Formula, Space group, Method, Result
tetragonal GaMoO4F, "P4/nmm, #129", r2SCAN, V_zz at the Ga nucleus 6.61 ×10²¹ V/m²; asymmetry parameter of the electric field gradient at Ga 0.00; magnitude of e²qQ/h at the Ga site 27.3 MHz; highest nuclear quadrupole resonance frequency of gallium 13.7 MHz; V_zz at the Mo nucleus 8.07 ×10²¹ V/m²; asymmetry parameter of the electric field gradient at Mo 0.00
orthorhombic Pt3SnBi2, "Cmcm, #63", r2SCAN, V_zz at the Sn nucleus 5.61 ×10²¹ V/m²; asymmetry parameter of the electric field gradient at Sn 0.03; V_zz at the Bi nucleus -2.66 ×10²¹ V/m²; magnitude of e²qQ/h at the Bi site 27.2 MHz; highest nuclear quadrupole resonance frequency of bismuth 4.30 MHz
Sc2Ni3Pt3, Pmmm, r2SCAN, V_zz at the Sc nucleus 0.99 ×10²¹ V/m²; asymmetry parameter of the electric field gradient at Sc 0.85; magnitude of e²qQ/h at the Sc site 5.29 MHz; highest nuclear quadrupole resonance frequency of scandium 1.05 MHz
Ba3CdNb2O9, P-3m1, r2SCAN, V_zz at the Cd nucleus -2.23 ×10²¹ V/m²; asymmetry parameter of the electric field gradient at Cd 0.00; V_zz at the Nb nucleus 1.31 ×10²¹ V/m²; asymmetry parameter of the electric field gradient at Nb 0.00; magnitude of e²qQ/h at the Nb site 10.1 MHz; highest nuclear quadrupole resonance frequency of niobium 1.68 MHz
orthorhombic YRh2Al5, "Immm, #71", r2SCAN, V_zz at the Y nucleus 10.2 ×10²¹ V/m²; asymmetry parameter of the electric field gradient at Y 0.15; V_zz at the Rh nucleus -3.80 ×10²¹ V/m²; asymmetry parameter of the electric field gradient at Rh 0.04
hexagonal La2Cu2SnSi, "P-6m2, #187", r2SCAN, V_zz at the La nucleus -2.19 ×10²¹ V/m²; asymmetry parameter of the electric field gradient at La 0.00; magnitude of e²qQ/h at the La site 10.9 MHz; highest nuclear quadrupole resonance frequency of lanthanum 2.33 MHz; V_zz at the Sn nucleus -0.91 ×10²¹ V/m²; asymmetry parameter of the electric field gradient at Sn 0.00
cubic Tl2SiF6, "Fm-3m, #225", r2SCAN, V_zz at the Tl nucleus 0.00 ×10²¹ V/m²; V_zz at the Si nucleus 0.00 ×10²¹ V/m²; V_zz at the F nucleus 10.5 ×10²¹ V/m²; asymmetry parameter of the electric field gradient at F 0.00
orthorhombic Ce2Ir5B4, "Fmmm, #69", r2SCAN, V_zz at the B nucleus 0.78 ×10²¹ V/m²; asymmetry parameter of the electric field gradient at B 0.65; magnitude of e²qQ/h at the B site 0.769 MHz; highest nuclear quadrupole resonance frequency of boron 0.411 MHz
tetragonal La2CoGaC, "P4/mmm, #123", r2SCAN, V_zz at the La nucleus -26.1 ×10²¹ V/m²; asymmetry parameter of the electric field gradient at La 0.26; magnitude of e²qQ/h at the La site 130 MHz; highest nuclear quadrupole resonance frequency of lanthanum 27.6 MHz; V_zz at the Co nucleus -12.8 ×10²¹ V/m²; asymmetry parameter of the electric field gradient at Co 0.00
rhombohedral Y7RuI12, "R-3, #148", r2SCAN+rVV10, V_zz at the Ru nucleus 13.4 ×10²¹ V/m²; asymmetry parameter of the electric field gradient at Ru 0.00; magnitude of e²qQ/h at the Ru site 149 MHz; highest nuclear quadrupole resonance frequency of ruthenium 44.8 MHz
NiPdSi2, P21/m, r2SCAN, V_zz at the Ni nucleus -2.24 ×10²¹ V/m²; asymmetry parameter of the electric field gradient at Ni 0.35; magnitude of e²qQ/h at the Ni site 8.76 MHz; highest nuclear quadrupole resonance frequency of nickel 4.47 MHz; V_zz at the Pd nucleus 4.13 ×10²¹ V/m²; asymmetry parameter of the electric field gradient at Pd 0.41
monoclinic La8RhGa2, "C2/m, #12", r2SCAN, V_zz at the Rh nucleus -4.00 ×10²¹ V/m²; asymmetry parameter of the electric field gradient at Rh 0.32; V_zz at the Ga nucleus -3.14 ×10²¹ V/m²; asymmetry parameter of the electric field gradient at Ga 0.81; magnitude of e²qQ/h at the Ga site 13.0 MHz; highest nuclear quadrupole resonance frequency of gallium 7.16 MHz
monoclinic Cs2NaBiBr6, "P2_1/c, #14", r2SCAN+rVV10, V_zz at the Cs nucleus 2.92 ×10²¹ V/m²; asymmetry parameter of the electric field gradient at Cs 0.32; magnitude of e²qQ/h at the Cs site 0.242 MHz; highest nuclear quadrupole resonance frequency of cesium 0.051 MHz; V_zz at the Na nucleus 0.103 ×10²¹ V/m²; asymmetry parameter of the electric field gradient at Na 0.21
orthorhombic Cs2Ga2P2S9, "Pmn2_1, #31", r2SCAN+rVV10, V_zz at the Ga nucleus -4.60 ×10²¹ V/m²; asymmetry parameter of the electric field gradient at Ga 0.86; magnitude of e²qQ/h at the Ga site 19.0 MHz; highest nuclear quadrupole resonance frequency of gallium 10.6 MHz
GaSeI, Pca21, r2SCAN+rVV10, V_zz at the I nucleus 67.7 ×10²¹ V/m²; asymmetry parameter of the electric field gradient at I 0.04; magnitude of e²qQ/h at the I site 1127 MHz; highest nuclear quadrupole resonance frequency of iodine 338 MHz
orthorhombic Rb2PtTeS, "Imm2, #44", r2SCAN+rVV10, V_zz at the S nucleus -9.83 ×10²¹ V/m²; asymmetry parameter of the electric field gradient at S 0.61; magnitude of e²qQ/h at the S site 16.5 MHz; highest nuclear quadrupole resonance frequency of sulfur 8.74 MHz